| crystal | symmetry | theory | result | observed |
|---|---|---|---|---|
| manganese titanium selenide (MnTiSe₃) | P2₁/m, no. 11 | r²SCAN+rVV10 | modulus of rigidity (G) 21.3 GPa; E-modulus 53.9 GPa; transverse contraction ratio 0.26; calculated density 5.18 g/cm³; K 35.0 GPa; universal elastic anisotropy index 1.3 | - |
| lanthanum copper silicide (La₂CuSi₂) | C2/m, no. 12 | DFT (r2SCAN) | modulus of rigidity (G) 43 GPa; E-modulus 103 GPa | - |
| Cu₂InBS₄ | I4̄2m, no. 121 | DFT (r2SCAN) | modulus of rigidity (G) 40 GPa; E-modulus 106 GPa | - |
| Zr₂NTe | P6₃/mmc, no. 194 | DFT (r2SCAN) | modulus of rigidity (G) 83 GPa; E-modulus 209 GPa | - |
| Ba₃Sc₂O₅Se | P4/mmm, no. 123 | DFT (r2SCAN) | modulus of rigidity (G) 46.3 GPa; E-modulus 117 GPa; transverse contraction ratio 0.27; calculated density 5.47 g/cm³; K 80.4 GPa; universal elastic anisotropy index 0.58 | - |
| YMgPdZn | F-43m | DFT (r2SCAN) | modulus of rigidity (G) 25.1 GPa; E-modulus 68.3 GPa; transverse contraction ratio 0.36; calculated density 6.12 g/cm³; K 80.1 GPa; universal elastic anisotropy index 0.06 | - |
| SmIr3B2 | P6/mmm | DFT (r2SCAN) | modulus of rigidity (G) 126 GPa; E-modulus 324 GPa; transverse contraction ratio 0.29; calculated density 15.3 g/cm³; K 256 GPa; universal elastic anisotropy index 0.86 | - |
| PbO-type FeSe | - | r²SCAN+rVV10 | modulus of rigidity (G) 19.1 GPa; E-modulus 46.9 GPa; transverse contraction ratio 0.23; calculated density 5.33 g/cm³; K 24.9 GPa; universal elastic anisotropy index 1.7 | density = 6.7 g/cm³ (300 K), bulk modulus = 31 GPa (high-resolution neutron powder diffraction) |